Experimentally, Cr (Im-3m) has a cohesive energy of 4.1 eV per atom. Experimentally, Cr (cubic, Im-3m) has a density of 7.15 g/cm³ (298 K). r2SCAN meta-GGA gives bcc chromium (no spin) a theoretical density of 7.63 g/cc, an atomization energy per atom of 3.21 eV per atom and a DOS at the Fermi level of 0.583 per eV per atom.